DFT results

Crystal & Space group & Case & Theory & Remark & Result \\
\hline
CdCl$_{6}$MgNa$_{2}$ & R3 & - & r²SCAN shifted to the HSE06 gap & - & photon energy at which the direct absorption coefficient reaches 1 μm⁻¹ 5.27 eV; theoretical absorption onset relative to the band gap 0.10 eV; photon energy at which the direct absorption coefficient reaches 10 μm⁻¹ 5.81 eV; direct contribution to the absorption coefficient at 589 nm 0.00 per μm; ideal solar conversion efficiency of a 0.5 micron thick PV cell without phonon-assisted absorption 0.0 % \\
CeI4Li & P2/m & - & r²SCAN+rVV10 & - & formation energy from the elements -1.50 eV per atom \\
RhF$_{3}$(01-12)/ZnO(10-10) heterojunction & - & - & r²SCAN+rVV10 with HSE06 band edges & - & valence band step from ZnO to RhF$_{3}$ -0.413 eV; conduction band step from ZnO to RhF$_{3}$ 0.268 eV \\
SrCaTiO4 & I4mm & - & r2SCAN & - & electron effective mass in the ab plane 0.44 m_0 \\
B$_{2}$GeMn$_{5}$ & I4/mcm & - & r2SCAN & - & single-crystal elastic constant C11 290 GPa; single-crystal elastic constant C12 66.8 GPa; single-crystal elastic constant C13 73.6 GPa; single-crystal elastic constant C33 165 GPa; single-crystal elastic constant C44 139 GPa; single-crystal elastic constant C66 125 GPa \\
B$_{6}$Co$_{12}$La & R-3m & - & r2SCAN & - & density of states at the Fermi level 0.53 per eV per atom \\
Mo$_{2}$S$_{3}$Se & P3m1 & antisite sulfur on the molybdenum sublattice, site 1a at 0 0 0 & r²SCAN+rVV10 with HSE06 band edges & further charges may be stable & unpaired electron number in the q = 0 state 0.00; unpaired electron number in the q = -1 state 1 \\
Sm5Ir3 & P4/ncc & - & r2SCAN & - & formation energy from the elements -0.78 eV per atom \\
BrCa$_{2}$H$_{2}$IO$_{2}$ & Cm & - & r2SCAN & - & shortest O–H distance 0.97 Å; shortest Ca–O distance 2.30 Å; shortest H–I distance 2.85 Å; shortest Ca–Br distance 3.00 Å \\
CaZr2TeO8 & Cmmm & Zr vacancy, in the growth that favours it most & r²SCAN with HSE06 band edges & - & defect formation energy of the -4 charge state for E$_{F}$ at the valence band edge 14.42 eV \\
(110)-oriented GaS$_{8}$Ti$_{4}$ surface & F-43m & outermost layer S (out of TiS), subsurface a half-occupied layer of S, Ti (out of TiS), GaTi$_{2}$S$_{4}$, TiS, 2 S, TiS and GaTi$_{2}$S$_{4}$ & r2SCAN & - & average surface stress (f$_{xx}$ + f$_{yy}$)/2 (positive in tension) 0.3 N/m \\
As$_{2}$F$_{12}$Mn & I-42d & - & r²SCAN+U & - & modulus of elasticity in shear 6.6 GPa; modulus of elasticity in tension 17.7 GPa; ν 0.35; ρ 3.34 g/cm3; bulk modulus −V(∂P/∂V) 19.9 GPa; elastic anisotropy index Aᵁ 11 \\
δ-NbN(100) contact on Cu$_{2}$GeSe$_{3}$(010) & - & - & r²SCAN+rVV10 with HSE06 band edges & this method failed a lab check: a barrier's change between two metals on one substrate & n-type barrier height 0.0646 eV; p-type barrier height 0.419 eV \\
Ti$_{9}$Se$_{2}$(010) contact on RbLaSe$_{2}$(10-11) & - & - & r²SCAN+rVV10 with HSE06 band edges & this method failed a lab check: a barrier's change between two metals on one substrate & n-type barrier height 0.255 eV; p-type barrier height 2.62 eV \\
(110)-oriented tetragonal BH$_{4}$K surface & - & outermost layer 2 H, subsurface KB & r2SCAN & - & outward relaxation of surface H atoms relative to the slab center 0.02 Å \\
TiRhIrSn & I-4m2 & - & r2SCAN & - & density of states at the Fermi level with spin-orbit coupling 0.19 per eV per atom \\